Computed values

Boltzmann equation in r2SCAN+rVV10, with N's mass set to 56 predicts that W2N (P63/mmc) (temperature: 300, grain: 20, mass of: N, mass: 56.0) has a mean width of the phonons, as a share of their frequency, at 300 K by the Boltzmann equation in r2SCAN, with one element's mass changed of 0.29 %, a share of the lattice thermal conductivity that is tunnelling between modes at 300 K by the Boltzmann equation in r2SCAN, with one element's mass changed of 0.13 %, a share of the heat-carrying phonons' scattering that is by four-phonon collisions at 300 K by the Boltzmann equation in r2SCAN, with one element's mass changed of 2.8 % and a free path beyond which half of the heat is carried at 300 K by the Boltzmann equation in r2SCAN, with one element's mass changed of 72.2 nm.